Simulation summary

VMoCr2 (P4/mmm) by r²SCAN => energy of formation 0.06 eV per atom
bismuth tin chloride (BiSnCl5) (P21/c) by r²SCAN+rVV10 => energy of formation -1.21 eV per atom